DFT results

Q: What does r²SCAN give for NaInTe in Cmcm?
A: The cell volume is 384.1 Å³ and the number of formula units Z is 4.

Q: What does r²SCAN+U give for NiCr2GeO6 in R3, #146?
A: The cell volume (hexagonal axes, Z = 3) is 288.3 Å³.